First-principles data

Q: What does DFT (PBEsol) give for Zn2CdSe3 (space group Cmc21)?
A: The unit-cell volume (Z = 4) is 578.8 Å³.

Q: What does rSCAN give for cubic ordered MgSe0.75S0.25 (space group Pm-3m, no. 221)?
A: The volume of the conventional unit cell is 158.0 Å³, the number of atoms in the cell is 8 and the volume per atom is 19.75 Å³.

Task: estimate the DFT (r2SCAN) result for Nb3Mo3AgAl (space group Pmm2).
Answer: unit cell volume (Z = 1) 132.1 Å³ and volume per atom 16.51 Å³

Task: estimate the EAM (force field) result for orthorhombic WCo3 (space group Pmmn, no. 59) (remark: doubtful: it relaxed to a cell whose proportions differ from the given one's by over 8%).
Answer: cell volume (Z = 2) 97.07 Å³ and volume per atom 12.13 Å³

Q: What does SevenNet-l3i5 (machine-learned potential) give for PbBiO2F (space group P21/m)?
A: The unit-cell volume is 189.9 Å³ and the number of formula units Z is 2.

Task: estimate the optB86b-vdW result for CdCr2Se4 spinel.
Answer: unit cell volume (56 atoms) 1253 Å³

Task: estimate the DFT (r2SCAN) result for rhombohedral BaCaZr2O6 (space group R3, no. 146).
Answer: volume of the unit cell (hexagonal axes) 423.6 Å³, number of formula units Z 3 and volume per atom 14.12 Å³

Task: estimate the DFT (r2SCAN) result for monoclinic W2SiO6 (space group Cm, no. 8).
Answer: conventional cell volume 1326 Å³, number of formula units Z 12 and volume per atom 12.28 Å³

Q: What does PBE+D3(BJ) give for orthorhombic TaW3Se8 (space group Pmm2, no. 25)?
A: The cell volume (12 atoms) is 241.8 Å³.

Task: estimate the MACE-MPA-0 (machine-learned potential) result for trigonal Cd6SSe4Te (space group P3m1, no. 156).
Answer: cell volume 367.9 Å³, number of atoms in the cell 12 and volume per atom 30.66 Å³

Q: What does r2SCAN+rVV10 give for monoclinic Tl2ThBr4Cl2 (space group C2/m, no. 12)?
A: The conventional cell volume (Z = 2) is 602.6 Å³.

Q: What does r2SCAN+rVV10 give for Ru5Rh3 (space group Pmm2)?
A: The unit cell volume is 107.7 Å³ and the number of atoms in the cell is 8.

Task: estimate the hybrid DFT (HSE06) result for orthorhombic HgCdSBr (space group Cmmm, no. 65).
Answer: conventional cell volume (Z = 8) 928.3 Å³

Task: estimate the DFT (r2SCAN) result for Ag3Cu2Pt2 (space group Fmmm).
Answer: volume of the unit cell (28 atoms) 420.0 Å³

Q: What does DFT (r2SCAN) give for AgCd (space group R-3)?
A: The unit-cell volume (hexagonal axes, 36 atoms) is 718.6 Å³.

Q: What does DFT (r2SCAN) give for hexagonal Ca5Cr3O13 (space group P63/m, no. 176)?
A: The unit cell volume (Z = 2) is 564.5 Å³ and the volume per atom is 13.44 Å³.